C₈H₅F in P2₁ by r²SCAN+rVV10 -> F-site Vzz 27.3 ×10²¹ V/m², asymmetry parameter of the electric field gradient at F 0.18
Y6RuBr10 in P-1 by r²SCAN+rVV10 -> Ru-site Vzz -21.3 ×10²¹ V/m², asymmetry parameter of the electric field gradient at Ru 0.13, Ru quadrupolar coupling constant CQ (absolute value) 237 MHz, highest-frequency Ru NQR line 70.9 MHz
C10H8FNO2S in P-1 by r²SCAN+rVV10 -> N-site Vzz -8.23 ×10²¹ V/m², asymmetry parameter of the electric field gradient at N 0.25, N quadrupolar coupling constant CQ (absolute value) 4.07 MHz, highest-frequency N NQR line 3.31 MHz, S-site Vzz 2.40 ×10²¹ V/m², asymmetry parameter of the electric field gradient at S 0.74
BaAgAuSiTe₄ in C2 by r²SCAN+rVV10 -> Ag-site Vzz -13.8 ×10²¹ V/m², asymmetry parameter of the electric field gradient at Ag 0.23, Ba-site Vzz 3.52 ×10²¹ V/m², asymmetry parameter of the electric field gradient at Ba 0.61, Ba quadrupolar coupling constant CQ (absolute value) 20.1 MHz, highest-frequency Ba NQR line 10.6 MHz
Mo-Ru compound Mo₃Ru in Pm3̄n by r2SCAN meta-GGA -> Mo-site Vzz 4.50 ×10²¹ V/m², asymmetry parameter of the electric field gradient at Mo 0.00, Mo quadrupolar coupling constant CQ (absolute value) 2.39 MHz, highest-frequency Mo NQR line 0.717 MHz, Ru-site Vzz 0.00 ×10²¹ V/m²
Cs-Rb-Au-Bi compound Cs₃RbAu₂Bi₂ in Pm by r²SCAN+rVV10 -> Rb-site Vzz 0.71 ×10²¹ V/m², asymmetry parameter of the electric field gradient at Rb 0.48, Rb quadrupolar coupling constant CQ (absolute value) 2.29 MHz, highest-frequency Rb NQR line 1.19 MHz
Nb-Rh-Pd compound NbRh₂Pd in P4/mmm by r2SCAN meta-GGA -> Pd-site Vzz -3.84 ×10²¹ V/m², asymmetry parameter of the electric field gradient at Pd 0.00, Pd quadrupolar coupling constant CQ (absolute value) 61.3 MHz, highest-frequency Pd NQR line 18.4 MHz
RaPb₃F₈ (radium lead fluoride) in I4/mmm by r2SCAN meta-GGA -> Ra-site Vzz 0.149 ×10²¹ V/m², asymmetry parameter of the electric field gradient at Ra 0.00, F-site Vzz -2.44 ×10²¹ V/m², asymmetry parameter of the electric field gradient at F 0.12